Computed values

HSE06 gives full-Heusler NbFe2Al (-1% biaxial strain in the (110) plane) a density of 7.814 g/cm³, a mean distance to the nearest neighbour of 2.506 Å, a shortest distance from Nb to its first shell of neighbours of 2.507 Å, a longest distance from Nb to its first shell of neighbours of 2.531 Å and a strain normal to the (110) plane of 0.520 %.
r²SCAN+rVV10 predicts that triclinic NH4Na2Tl3Be2InAlF14 [P1] has a density of 5.22 g/cm³, an energy above competing phases of 18 meV/atom and a cohesive energy of 4.32 eV/atom.
r2SCAN gives rhombohedral Lu5YN4 [R-3m] a density of 10.12 g/cm³, an energy above competing phases of 49 meV/atom, a cohesive energy of 6.10 eV/atom and a states at Fermi level of 0.33 per eV per atom.
r2SCAN predicts that double perovskite La2CuIrO6 [P2_1/c] has a density of 8.32 g/cm³, an energy above competing phases of 22 meV/atom, a cohesive energy of 5.89 eV/atom and a states at Fermi level of 0.19 per eV per atom.
r²SCAN+rVV10 gives amorphous B38Si32Al30 oxynitride with 25% N (remark: a learned potential made the glass) a density of 2.468 g/cm³, a Young's modulus of 96.7 GPa, a mean coordination of the cations of 3.67, a mean bond length of 1.631 Å and a formation energy of -2.36 eV/atom.
r2SCAN predicts that orthorhombic Y6Bi2SbO6 [Fmmm] has a density of 6.474 g/cm³, a mean distance to the nearest neighbour of 2.481 Å, a lattice constant a of 5.460 Å, a lattice constant b of 13.42 Å, a lattice constant c of 16.37 Å and a mean distance from Bi to its 20 nearest neighbours of 3.733 Å.
r2SCAN predicts that tetragonal Li2SnSiS4 [I-42m] has a density of 3.01 g/cm³, an energy above competing phases of 31 meV/atom and a cohesive energy of 3.86 eV/atom.
r2SCAN predicts that hexagonal Y3B [P6_322] has a density of 4.22 g/cm³, an energy above competing phases of 204 meV/atom, a cohesive energy of 4.67 eV/atom and a states at Fermi level of 0.64 per eV per atom.
r²SCAN+rVV10 gives melt-quenched amorphous Al0.45Si0.3Y0.25Ox (remark: a learned potential made the glass) a density of 3.47 g/cm³.